According to GGA-PBE, EuNiO3 in Pnma has a conventional cell volume of 219.8 Å³ and a number of atoms in the cell of 20.
At the optB86b-vdW level, chromium monosilicide in P2_13 shows a conventional cell volume (Z = 4) of 95.92 Å³.
At the GGA-PBEsol level, LiYbGa in P-6m2 shows a conventional cell volume (9 atoms) of 183.8 Å³.
At the GGA-PBEsol level, NbGa in P21/m shows a conventional cell volume of 64.68 Å³, a number of atoms in the cell of 4 and a volume per atom of 16.17 Å³.
At the r²SCAN level, Ba4IrGa in C2/c shows a conventional cell volume of 953.8 Å³ and a number of atoms in the cell of 24.
At the r²SCAN level, LaAgZn2Si in Imm2 shows a conventional cell volume of 195.6 Å³, a number of formula units Z of 2 and a volume per atom of 19.56 Å³.
According to GGA-PBE, ordered Hf0.5Ti0.5O2 in P2_12_12 has a conventional cell volume (12 atoms) of 137.4 Å³ and a volume per atom of 11.45 Å³.
According to r²SCAN, In2AsP in Pmc2_1 has a conventional cell volume of 216.6 Å³, a number of formula units Z of 2 and a volume per atom of 27.07 Å³.
At the vdW-DF level, Cs2SrF4 in I4/mmm shows a conventional cell volume (14 atoms) of 354.5 Å³.
According to HSE, Pd3NiZn2 in P4/mmm has a conventional cell volume (6 atoms) of 83.71 Å³.
According to CHGNet 0.3.0 (machine-learned potential), B2 ErZn in Pm-3m has a conventional cell volume of 44.20 Å³, a number of atoms in the cell of 2 and a volume per atom of 22.10 Å³.
According to GGA-PBEsol, Y3RhAg2Ga3 in P-62m has a conventional cell volume (9 atoms) of 178.4 Å³ and a volume per atom of 19.82 Å³.
According to PET-OMAD-S (machine-learned potential), ordered Cd0.75Hg0.25S in R3m has a conventional cell volume (hexagonal axes, 24 atoms) of 597.2 Å³.
According to r²SCAN, PtSi15C16 in Cm has a conventional cell volume of 675.8 Å³ and a number of formula units Z of 2.
According to r2SCAN+D4, ammonium tetrafluorogallate in I-4c2 has a conventional cell volume (40 atoms) of 343.6 Å³.
At the r2SCAN+rVV10 level, Cs3Pa2UAs6 in C2/m shows a conventional cell volume of 785.3 Å³ and a number of atoms in the cell of 24.